Calculated properties

formula & symmetry & method & result \\
\hline
Y3SbTe2 & P-3m1 & r2SCAN+rVV10 & yttrium 4d density of states at the Fermi energy per eV per yttrium atom 0.80; antimony 5s density of states at the Fermi energy per eV per antimony atom 0.005; antimony 5p density of states at the Fermi energy per eV per antimony atom 0.092; tellurium 5s density of states at the Fermi energy per eV per tellurium atom 0.007; tellurium 5p density of states at the Fermi energy per eV per tellurium atom 0.081 \\
LaAl7 & Fm-3m & DFT (r2SCAN) & lanthanum 5d density of states at the Fermi energy per eV per lanthanum atom 0.78; lanthanum 4f density of states at the Fermi energy per eV per lanthanum atom 0.22; aluminum 3p density of states at the Fermi energy per eV per aluminum atom 0.38 \\
tetragonal Hf9Ni11 & No. 87 & DFT (r2SCAN) & hafnium 5d density of states at the Fermi energy per eV per hafnium atom 0.52; nickel 3d density of states at the Fermi energy per eV per nickel atom 0.30 \\
Nb6VRu & I4/mmm & DFT (r2SCAN) & niobium 4d density of states at the Fermi energy per eV per niobium atom 0.63; vanadium 3d density of states at the Fermi energy per eV per vanadium atom 1.04; ruthenium 4d density of states at the Fermi energy per eV per ruthenium atom 0.28 \\
orthorhombic YPt2Al5 & No. 71 & DFT (r2SCAN) & yttrium 4d density of states at the Fermi energy per eV per yttrium atom 0.42; platinum 5d density of states at the Fermi energy per eV per platinum atom 0.15; aluminum 3p density of states at the Fermi energy per eV per aluminum atom 0.20 \\
tetragonal InSn2 & No. 139 & DFT (r2SCAN) & indium 5s density of states at the Fermi energy per eV per indium atom 0.12; indium 5p density of states at the Fermi energy per eV per indium atom 0.26; tin 5s density of states at the Fermi energy per eV per tin atom 0.084; tin 5p density of states at the Fermi energy per eV per tin atom 0.40 \\
CaPdPb & Pnma & DFT (r2SCAN) & calcium 3d density of states at the Fermi energy per eV per calcium atom 0.30; palladium 4d density of states at the Fermi energy per eV per palladium atom 0.19; lead 6s density of states at the Fermi energy per eV per lead atom 0.038; lead 6p density of states at the Fermi energy per eV per lead atom 0.62 \\
tetragonal Ti5NbPd4 & No. 123 & DFT (r2SCAN) & titanium 3d density of states at the Fermi energy per eV per titanium atom 1.22; niobium 4d density of states at the Fermi energy per eV per niobium atom 0.85; palladium 4d density of states at the Fermi energy per eV per palladium atom 0.24 \\
hexagonal ZrNi4B & No. 191 & DFT (r2SCAN) & zirconium 4d density of states at the Fermi energy per eV per zirconium atom 0.54; nickel 3d density of states at the Fermi energy per eV per nickel atom 0.45; boron 2p density of states at the Fermi energy per eV per boron atom 0.28 \\
SrAg3Au8 & R3m & DFT (r2SCAN) & strontium 4d density of states at the Fermi energy per eV per strontium atom 0.27; silver 4d density of states at the Fermi energy per eV per silver atom 0.021; gold 5d density of states at the Fermi energy per eV per gold atom 0.062 \\
Sr2AlTe4 & P21/m & r2SCAN+rVV10 & strontium 4d density of states at the Fermi energy per eV per strontium atom 0.011; aluminum 3p density of states at the Fermi energy per eV per aluminum atom 0.014; tellurium 5s density of states at the Fermi energy per eV per tellurium atom 0.005; tellurium 5p density of states at the Fermi energy per eV per tellurium atom 0.088 \\
cubic Cr3Co2N & No. 213 & DFT (r2SCAN) & chromium 3d density of states at the Fermi energy per eV per chromium atom 0.53; cobalt 3d density of states at the Fermi energy per eV per cobalt atom 0.38; nitrogen 2p density of states at the Fermi energy per eV per nitrogen atom 0.11 \\
orthorhombic Ti3Sn & - & DFT (r2SCAN) & titanium 3d density of states at the Fermi energy per eV per titanium atom 0.86; tin 5s density of states at the Fermi energy per eV per tin atom 0.006; tin 5p density of states at the Fermi energy per eV per tin atom 0.11 \\
orthorhombic TiRh2 & No. 65 & DFT (r2SCAN) & titanium 3d density of states at the Fermi energy per eV per titanium atom 0.55; rhodium 4d density of states at the Fermi energy per eV per rhodium atom 0.57 \\
La2Y3Co2 & C2/m & DFT (r2SCAN) & lanthanum 5d density of states at the Fermi energy per eV per lanthanum atom 0.97; lanthanum 4f density of states at the Fermi energy per eV per lanthanum atom 0.075; yttrium 4d density of states at the Fermi energy per eV per yttrium atom 0.70; cobalt 3d density of states at the Fermi energy per eV per cobalt atom 0.35 \\
Ba3Ru2O7 & Cmmm & r2SCAN+rVV10 & barium 5d density of states at the Fermi energy per eV per barium atom 0.023; ruthenium 4d density of states at the Fermi energy per eV per ruthenium atom 0.67; oxygen 2p density of states at the Fermi energy per eV per oxygen atom 0.080 \\